Computed values

According to r2SCAN meta-GGA, Zr4CuSi (P4/mcc) has a modulus of rigidity of 39.5 GPa, an E of 107 GPa, a Poisson's ratio of 0.35, a D_calc of 6.55 g/cm^3 and a bulk modulus of 117 GPa. According to r2SCAN meta-GGA, MnRu2Al3 (P4/mmm) has a modulus of rigidity of 112 GPa and an E of 273 GPa. At the r2SCAN meta-GGA level, SrMg2O3 (P-3m1) shows a modulus of rigidity of 79.9 GPa and an E of 199 GPa. According to r2SCAN meta-GGA, Ni5AlAs (P4/mmm) has a modulus of rigidity of 88.9 GPa, an E of 231 GPa, a Poisson's ratio of 0.30, a D_calc of 7.92 g/cm^3, a bulk modulus of 189 GPa and a universal elastic anisotropy index of 0.42. At the r²SCAN+rVV10 level, Tb4Bi3 (I-43d) shows a modulus of rigidity of 32.6 GPa, an E of 83.7 GPa, a Poisson's ratio of 0.28, a D_calc of 10.3 g/cm^3, a bulk modulus of 64.7 GPa and a universal elastic anisotropy index of 0.36. According to r2SCAN meta-GGA, Ti2Fe2Ir2ZnAl (P-4m2) has a modulus of rigidity of 91.1 GPa, an E of 236 GPa, a Poisson's ratio of 0.29, a D_calc of 10.6 g/cm^3, a bulk modulus of 191 GPa and a universal elastic anisotropy index of 1.1. According to r2SCAN meta-GGA, Sr2Ru2Ge2N (C2/m) has a modulus of rigidity of 40.4 GPa, an E of 102 GPa, a Poisson's ratio of 0.26, a D_calc of 6.32 g/cm^3, a bulk modulus of 69.7 GPa and a universal elastic anisotropy index of 1.2. At the r²SCAN+rVV10 level, RbTlPdBr4 (Pmmm) shows a modulus of rigidity of 8.5 GPa, an E of 21.5 GPa, a Poisson's ratio of 0.27, a D_calc of 4.90 g/cm^3, a bulk modulus of 15.5 GPa and a universal elastic anisotropy index of 0.28.